Calculated properties

crystal  space group  theory  modulus of rigidity (G) [GPa]  elastic modulus (E) [GPa]  Poisson coefficient  mass density [g cm⁻³]  bulk modulus −V(∂P/∂V) [GPa]  universal anisotropic index  measured
Fe3Ga  Immm  r²SCAN  60.1  160  0.33  8.05  158  7.4  -
tin(II) bromide  Pnma, no. 62  r²SCAN+rVV10  7.9  20.3  0.29  4.95  15.8  1.5  density = 4.923 g/cm³
NbAuBi  I4/mmm, no. 139  r²SCAN  27.3  74.1  0.36  12.6  84.5  3.3  -
Zr3TiN4  Pm-3m, no. 221  r²SCAN  165  409  0.24  6.80  262  0.29  -